Simulation summary

| Formula | Space group | Functional | Result |
|---|---|---|---|
| OsCs2Cl6 | I4/mmm, #139 | r2SCAN+rVV10 | spacing between the uppermost valence band and the next one of like spin 0.00 eV |
| TaTi2Sc | P4/mmm, #123 | r2SCAN meta-GGA | magnetic moment per atom 0.3 μB/atom |